Task: estimate the r²SCAN+rVV10 result for L10 PdAg (P4/mmm).
Answer: unit cell volume 31.44 Å³, number of formula units Z 1 and volume per atom 15.72 Å³

Q: What does r²SCAN+rVV10 give for the lanthanum telluride La₄Te₇ (P4̄b2)?
A: The unit cell volume (Z = 2) is 742.3 Å³.

Q: What does HISS give for W2NiSi (P4/mmm)?
A: The unit cell volume (4 atoms) is 54.02 Å³.

Q: What does PBEsol give for the vanadium palladium germanide VPdGe (P4/nmm)?
A: The unit cell volume is 87.34 Å³, the number of formula units Z is 2 and the volume per atom is 14.56 Å³.

Task: estimate the PBE+D3(BJ) result for BiSbO2Br2 (Imma).
Answer: unit cell volume 490.0 Å³, number of atoms in the cell 24 and volume per atom 20.42 Å³

Q: What does r²SCAN+rVV10 give for CuGePSe (Pca21)?
A: The unit cell volume (16 atoms) is 320.5 Å³.

Task: estimate the r²SCAN+rVV10 result for Cd5SeS4 (R3m).
Answer: unit cell volume (hexagonal axes, 30 atoms) 770.1 Å³ and volume per atom 25.67 Å³

Q: What does PBEsol give for fluorite-type PtSn₂?
A: The unit cell volume (12 atoms) is 268.5 Å³.